DFT results

When rhombohedral Ag2Al6Ga3 (space group R-3m) is calculated with r²SCAN, the E above hull is 56 meV atom⁻¹, the cohesive energy is 3.21 eV/atom, the total density of states (TDOS) at EF is 0.36 per eV per atom, the band value of the electronic specific heat coefficient is 9.2 mJ/(mol K²) and the density ρ is 5.38 g/cm³.